Crystal & Symmetry & Method & Result \\
\hline
Mg6Zn3Ga & P63mc, #186 & r2SCAN & ωp,mid/ωp,max (principal values) 0.92; fraction of incident solar radiation absorbed by a flat surface 22 %; visible light transmittance of a film 10 nm thick 14 %; localised surface plasmon Q factor (−ε1/ε2) for 300 nm light 2.77; reflectivity at 300 nm 81 %; reflectance contrast between polarisations at 300 nm 1 points \\
PrFeCo4 & P-6m2, #187 & r2SCAN & ωp,mid/ωp,max (principal values) 0.74; fraction of incident solar radiation absorbed by a flat surface 36 %; visible light transmittance of a film 10 nm thick 19 %; localised surface plasmon Q factor (−ε1/ε2) for 633 nm light 0.24; reflectivity at 633 nm 62 %; reflectance contrast between polarisations at 633 nm 5 points \\
Pr12Ni6Sb & Im-3, #204 & r2SCAN & ωp,mid/ωp,max (principal values) 1; fraction of incident solar radiation absorbed by a flat surface 42 %; visible light transmittance of a film 200 nm thick 0.00 %; localised surface plasmon Q factor (−ε1/ε2) for 555 nm light 0.02; reflectivity at 555 nm 52 %; reflectance contrast between polarisations at 555 nm 0 points \\